Simulation summary

Within r²SCAN+rVV10, Sc2AsSe (space group P63/mmc) is found to have a cell volume V of 164.1 Å³ and a number of formula units Z of 2. the rubidium silver selenide RbAgSe4 (space group P212121) was studied in r²SCAN+rVV10, where its cell volume V (24 atoms) equals 677.3 Å³. Within GGA-PBEsol, the beryllium zinc oxide BeZnO2 (space group I-42d) is found to have a cell volume V (Z = 4) of 143.5 Å³. potassium aluminate (space group P-3m1) was studied in MS2, where its cell volume V (Z = 1) equals 45.06 Å³.